{"compound": "rhombohedral K₂Zn(SeO₃)₂", "space_group": "R3̄m", "method": "r²SCAN", "S_vib at 50 K [J/(mol K)]": 28, "S_vib at 100 K [J/(mol K)]": 92, "S_vib at 200 K [J/(mol K)]": 202, "S_vib at 298 K [J/(mol K)]": 285, "S_vib at 600 K [J/(mol K)]": 454, "S_vib at 1000 K [J/(mol K)]": 588}
{"compound": "rhombohedral Cu₃TaTe₃S", "space_group": "R3m", "method": "r2SCAN+rVV10", "S_vib at 50 K [J/(mol K)]": 43.2, "S_vib at 100 K [J/(mol K)]": 116.0, "S_vib at 200 K [J/(mol K)]": 226.4, "S_vib at 298 K [J/(mol K)]": 300.0, "S_vib at 600 K [J/(mol K)]": 436.0, "S_vib at 1000 K [J/(mol K)]": 536.8}
{"compound": "CdI2-type titanium dichloride (TiCl2)", "method": "r2SCAN+U+rVV10", "S_vib at 50 K [J/(mol K)]": 8.4, "S_vib at 100 K [J/(mol K)]": 28.2, "S_vib at 200 K [J/(mol K)]": 65.4, "S_vib at 298 K [J/(mol K)]": 91.8, "S_vib at 600 K [J/(mol K)]": 141.9, "S_vib at 1000 K [J/(mol K)]": 179.7, "observed": "standard entropy 20.88 cal/(mol K) (298 K)"}
{"compound": "oP10-chromium tetraboride (CrB4)", "method": "r²SCAN", "S_vib at 50 K [J/(mol K)]": 0.0, "S_vib at 100 K [J/(mol K)]": 2.5, "S_vib at 200 K [J/(mol K)]": 17.5, "S_vib at 298 K [J/(mol K)]": 39.5, "S_vib at 600 K [J/(mol K)]": 101.5, "S_vib at 1000 K [J/(mol K)]": 158.5}